| Compound | Space group | Method | Result |
|---|---|---|---|
| SnWO5 | Pmn21, orthorhombic | PET-MAD-S 1.6 (machine-learned potential) | cell volume V 195.6 Å³; number of formula units Z 2 |
| BaAu2O2 | I41/amd, tetragonal | PET-OMat-S (machine-learned potential) | volume of the conventional unit cell (Z = 4) 394.8 Å³; volume per atom 19.74 Å³ |
| HoRuSi2 | P21/m | r²SCAN | cell volume V (8 atoms) 139.4 Å³ |
| Sc5Pd6In | Immm, orthorhombic | r²SCAN | cell volume V 426.0 Å³; number of atoms in the cell 24 |
| LiCaBr3Cl2 | P21, monoclinic | HSEsol | unit cell volume 410.5 Å³; number of formula units Z 2; volume per atom 29.32 Å³ |
| LiH2N | I-4 | PBE+D3 | conventional cell volume (Z = 8) 245.3 Å³; volume per atom 7.665 Å³ |
| RuFeP4 | P2/m | HSE | cell volume V 79.86 Å³; number of formula units Z 1; volume per atom 13.31 Å³ |
| ScTiAg8 | P4/m, tetragonal | GGA-PBEsol | volume of the conventional unit cell 167.3 Å³; number of formula units Z 1 |